First-principles data

With r²SCAN+U, we obtain for Mn₂AsO₆ in P321 a unit cell volume (27 atoms) of 260.0 Å³ and a volume per atom of 9.630 Å³.

Calculations on NbCuI₆ in P2/m with r²SCAN+rVV10 yield a unit cell volume of 572.5 Å³ and a number of atoms in the cell of 16.

Calculations on Ga₂SbBi in I-42d with PET-OMAD-S (machine-learned potential) yield a unit cell volume of 480.3 Å³ and a number of formula units Z of 4.

With PET-MAD-S 1.6 (machine-learned potential), we obtain for MoWAl₂ in C2/m a unit cell volume of 121.2 Å³, a number of atoms in the cell of 8 and a volume per atom of 15.16 Å³.

Calculations on HfBaN₂ in P4/nmm with PBE yield a unit cell volume of 145.3 Å³ and a number of atoms in the cell of 8.

Calculations on CdO in Fm-3m with PBEsol yield a unit cell volume (8 atoms) of 104.0 Å³ and a volume per atom of 13.00 Å³.

Calculations on CuYS₂ in P-42₁m with MS1 yield a unit cell volume (8 atoms) of 165.8 Å³.

Calculations on V₅Se₄ in I4/m with PBEsol yield a unit cell volume of 275.8 Å³, a number of atoms in the cell of 18 and a volume per atom of 15.32 Å³.

With SevenNet-0 (machine-learned potential), we obtain for AuKSe₂ in P4/mbm a unit cell volume (Z = 2) of 232.6 Å³ and a volume per atom of 29.07 Å³.

Calculations on GeO₂ in Ama2 with r2SCAN yield a unit cell volume of 391.0 Å³, a number of formula units Z of 8 and a volume per atom of 16.29 Å³.

Calculations on SnCoRhBaSi in Imm2 with SevenNet-0 (machine-learned potential) yield a unit cell volume (10 atoms) of 220.7 Å³ and a volume per atom of 22.07 Å³.

With rev-vdW-DF2, we obtain for MoAsI in P-6m2 a unit cell volume of 129.8 Å³ and a number of formula units Z of 2.

With EAM (force field), we obtain for AgTi₂ in I4/mmm a unit cell volume of 107.4 Å³, a number of atoms in the cell of 6 and a volume per atom of 17.90 Å³.

With PBEsol, we obtain for Y5Nb2O12 in C2/m a unit cell volume (Z = 2) of 499.9 Å³ and a volume per atom of 13.15 Å³.

Calculations on Al₂ZnMgIr₄ in I4/mmm with OFR2 yield a unit cell volume (16 atoms) of 217.3 Å³.

With HSE06, we obtain for GaVO4 in C2/m a unit cell volume of 272.5 Å³, a number of atoms in the cell of 24 and a volume per atom of 11.36 Å³.

Calculations on AlCdCu₄ in C2/m with PET-OMAD-S (machine-learned potential) yield a unit cell volume (Z = 2) of 157.8 Å³ and a volume per atom of 13.15 Å³.

Calculations on delafossite AgInO2 in R-3m with AM05 yield a unit cell volume (hexagonal axes) of 176.4 Å³ and a number of atoms in the cell of 12.

With PBE, we obtain for Sr2RuPbO6 in I4/m a unit cell volume (20 atoms) of 295.3 Å³ and a volume per atom of 14.77 Å³.

Calculations on YPON₂ in Pnma with r2SCAN yield a unit cell volume (Z = 4) of 190.6 Å³.

With PBEsol, we obtain for PaCl4 in I41/amd a unit cell volume of 514.3 Å³ and a number of atoms in the cell of 20.

With r2SCAN, we obtain for TiMg₃SrN₄ in I4₁/a a unit cell volume (144 atoms) of 1927 Å³.

With PBE, we obtain for trigonal K₂GeF₆ a unit cell volume of 138.2 Å³ and a number of atoms in the cell of 9.

Calculations on GaZnAgSe₃ in Cm with PBEsol yield a unit cell volume (12 atoms) of 284.0 Å³.